Calculated properties

Q: What does DFT (r2SCAN) give for InNi₂Sr₂ in Immm?
A: The E_above_hull is 114 meV atom⁻¹, the cohesive energy is 3.20 eV/atom, the total DOS at the Fermi energy is 0.68 per eV per atom, the Sommerfeld parameter γ from the bare DOS at EF is 8.05 mJ/(mol K²) and the D_calc is 5.70 g/cm^3.